Simulation summary

r2SCAN+rVV10 predicts that S2 Te1 Tl2 (space group Imm2) has a magnetic moment per formula unit of 0.00 μB. r2SCAN meta-GGA predicts that Fe2 P1 (space group R-3m) has a net moment of 0.00 μB/formula unit. r2SCAN meta-GGA gives Ag3 As2 Rb3 (space group R-3m) a net magnetisation per formula unit of 0.00 μ_B. r2SCAN+rVV10 predicts that spinel Co2TiO4 (space group Fd-3m) has a net magnetic moment of 0.00 μB per formula unit. r2SCAN+rVV10 gives inverse perovskite Sc3AlC a magnetic moment of 0.00 μB per formula unit. WC predicts that Fe2Au6Li (space group C2/m) (remark: another spin order may be lower) has a net moment per formula unit of 6.35 μB. r2SCAN+U gives Cr1 La1 O4 (space group I4_1/amd) a total spin moment of 0.00 μB/formula unit. r2SCAN meta-GGA predicts that Br1 Li1 Na6 S3 (space group P6_3mc) has a total magnetic moment per formula unit of 0.00 μB. r2SCAN+rVV10 gives Bi1 Ga2 Ge4 Sb1 Te12 (space group P1) a magnetic moment of 0.00 μB per formula unit. r2SCAN+rVV10 gives Ag1 Cd2 Li9 (space group P-3m1) a total magnetic moment of 0.00 μB per formula unit. r2SCAN meta-GGA gives C2 Ga1 Sb1 V4 (space group P-6m2) a magnetic moment of 0.98 μB/formula unit. r2SCAN meta-GGA gives Cr1 Mo4 W7 (space group P1) a net magnetisation per formula unit of 0.00 μ_B. r2SCAN meta-GGA gives Ta2ReRu (space group Fm-3m) a magnetic moment of 0.00 μB/formula unit. GGA-PBE gives Na1 Nb1 O3 (space group R-3c) a net magnetic moment of 0.00 μB/formula unit. r2SCAN meta-GGA gives K4 Li1 N3 Sn2 (space group P31m) a magnetic moment per formula unit of 0.00 μB. GGA-PBE gives BaOs2As2 (space group I4/mmm) a total spin moment per formula unit of 0.00 μB. HSE06 hybrid DFT gives ZnInAsSe (space group R3m) a net magnetic moment of 0.00 μB per formula unit. HSE06 hybrid DFT gives ZrGe7O16 (space group Immm) a net magnetic moment of 0.00 μB/formula unit. PBE+U predicts that Ba1 Cs1 Mn1 O3 (space group Cmce) (remark: another spin order may be lower) has a net moment of 4.00 μB/formula unit. WC gives Cu1 Fe2 Ni3 (space group P4/mmm) (remark: another spin order may be lower) a magnetic moment per formula unit of 6.54 μB. r2SCAN meta-GGA predicts that SrCa6Mg (space group Amm2) has a magnetic moment of 0.42 μB/formula unit. r2SCAN meta-GGA predicts that Au2 Hf1 Na1 (space group P4/nmm) has a total spin moment of 0.00 μB/formula unit. GGA-PBEsol predicts that Ag6 Au1 Co5 (space group P3m1) (remark: doubtful; another spin order may be lower) has a net magnetic moment of 5.44 μB/formula unit. r2SCAN meta-GGA gives Hf1 Mo1 Re2 (space group Fm-3m) a total magnetic moment of 0.00 μB/formula unit.